First-principles data

## LuPd₄ [No. 87]
r2SCAN+rVV10 results
cell volume V: 161.8 Å³
number of formula units Z: 2

## CuAgF₂ [No. 51]
DFT-PBEsol results
cell volume V: 96.45 Å³
number of atoms in the cell: 8
volume per atom: 12.06 Å³